* yttrium titanium tantalum oxide (YTiTaO6) (space group P3): r2SCANh unit cell volume (Z = 1) 111.2 Å³
* Heusler Co2MnSi (space group Fm-3m): PBEsol unit cell volume (Z = 4) 172.2 Å³, volume per atom 10.76 Å³
* silver hexaselenohypodiphosphate (Ag2PSe3) (space group R-3): r2SCAN+D4 volume of the conventional unit cell (hexagonal axes, 36 atoms) 806.4 Å³
* AgCuF3 (space group Pnma): r²SCAN conventional cell volume 249.4 Å³, number of formula units Z 4
* Lu2ScAuO6 (space group P-1): r²SCAN volume of the unit cell (10 atoms) 124.8 Å³
* TiSnS2Se2 (space group P-3m1): rVV10 unit cell volume 140.5 Å³, number of atoms in the cell 6, volume per atom 23.41 Å³
* SnAsSe3 (space group P6_3mc): rev-vdW-DF2 unit cell volume 247.1 Å³, number of formula units Z 2
* MgZn3SeTe3 (space group Pmm2): PBEsol unit cell volume 220.8 Å³, number of formula units Z 1
* rock salt scandium mononitride: r²SCAN conventional cell volume 91.61 Å³, number of formula units Z 4
* Ta3Ni4 (space group I4/mmm): r²SCAN cell volume (Z = 2) 191.9 Å³
* Hf2Si2SbSe (space group P4/nmm): r²SCAN unit cell volume 227.3 Å³, number of atoms in the cell 12
* TcSi7Se8S7F (space group P1): r2SCAN+rVV10 unit cell volume 596.2 Å³, number of formula units Z 1
* Ca2Mo3O8 (space group P-1): r2SCAN+U+rVV10 unit cell volume (Z = 1) 172.8 Å³
* Rh2Pt3 (space group I4/mmm): PET-MAD-S 1.6 (machine-learned potential) volume of the conventional unit cell 147.1 Å³, number of formula units Z 2
* LaY3Ni14 (space group R3m): r²SCAN volume of the conventional unit cell (hexagonal axes) 757.0 Å³, number of atoms in the cell 54
* CsCuH2 (space group Immm): r²SCAN unit cell volume (16 atoms) 309.6 Å³
* Zr2CBi2 (space group R-3m): r2SCAN+rVV10 unit-cell volume (hexagonal axes, 15 atoms) 339.6 Å³
* BaSn4Ta4O15 (space group Cm): r²SCAN conventional cell volume (48 atoms) 750.7 Å³
* SbI3Br2Cl6 (space group P-1): rev-vdW-DF2 unit cell volume (12 atoms) 394.8 Å³
* cadmium(II) chloride (CdCl2) (space group R-3m): r2SCAN+rVV10 volume of the conventional unit cell (hexagonal axes, 9 atoms) 221.5 Å³
* BiGeSe2I (space group R3m): r2SCAN+D4 unit cell volume (hexagonal axes) 446.7 Å³, number of atoms in the cell 15, volume per atom 29.78 Å³
* Au2GeSb (space group R-3m): r²SCAN cell volume V (hexagonal axes) 253.3 Å³, number of formula units Z 3
* marcasite iron disulphide (space group Pnnm): r²SCAN unit cell volume 80.88 Å³, number of atoms in the cell 6
* Nb2SbAu9 (space group P-3m1): PBEsol volume of the unit cell 214.8 Å³, number of atoms in the cell 12